DFT results

1. RbW3Cl9 (P-3, No. 147), (0001) facet, terminated by Rb over 6 Cl, from the bulk band edges: HSE surface ionization potential (IP) 5.67 eV
2. monoclinic hafnium molybdate (C2/c, No. 15), electron transport: HSE06 + SOC Seebeck coefficient at 300 K and a carrier concentration of 1e+18 cm⁻³ -569 uV/K, Seebeck coefficient at 300 K and a carrier concentration of 1e+19 cm⁻³ -372 uV/K, Seebeck coefficient at 300 K and a carrier concentration of 1e+20 cm⁻³ -189 uV/K, Seebeck coefficient at 300 K and a carrier concentration of 1e+21 cm⁻³ -70 uV/K
3. BaHfV2O8 (P-3m1), electrons: r2SCAN + SOC Seebeck coefficient at 600 K and a carrier concentration of 1e+18 cm⁻³ -681 uV/K, Seebeck coefficient at 600 K and a carrier concentration of 1e+19 cm⁻³ -484 uV/K, Seebeck coefficient at 600 K and a carrier concentration of 1e+20 cm⁻³ -292 uV/K, Seebeck coefficient at 600 K and a carrier concentration of 1e+21 cm⁻³ -131 uV/K
4. FrAg2CuSe2 (C2/m, No. 12): GAM (remark: without LO-TO splitting) highest Γ-point phonon frequency 270 1/cm
5. Na2O2·8H2O (C2/c, No. 15): r2SCAN+rVV10 E_above_hull 16 meV atom⁻¹, E_coh per atom 3.56 eV per atom, ρ_calc 1.68 g/cm3
6. Ti2Ir2In (P4/mbm, No. 127): r²SCAN imaginary part of the interband dielectric function at 0.5 eV 49, imaginary part of the interband dielectric function at 0.75 eV 41, imaginary part of the interband dielectric function at 1 eV 32, imaginary part of the interband dielectric function at 1.25 eV 25, imaginary part of the interband dielectric function at 1.5 eV 23, imaginary part of the interband dielectric function at 2 eV 31
7. RuZn3/3C-SiC(100) contact: r2SCAN with HSE06 band edges (remark: this method failed its lab check) Schottky barrier Φn 0.33 eV, Schottky barrier Φp 1.89 eV
8. KFe3 (R-3m, No. 166): PBEsol+DMFT at 600 K with a fixed double counting smaller of the magnetic-ion shares of the valence and conduction band edge states in DMFT, taken as 0 when no gap exists or a wide band sets it 0.00 %, DMFT average long-lived local moment per Fe atom 2.20 μ_B